Simulation summary

Ag2Cu3In (P3m1), neutral Cu vacancy (site 1 of 6), 48-atom cell, from the pure elements by PET-MAD-S 1.6 (machine-learned potential) -> E_f 0.68 eV
TaWSSe3 (#187), neutral missing selenium atom (site 2 of 3), 36-atom cell, from the pure elements by r²SCAN+rVV10 -> E_f 2.48 eV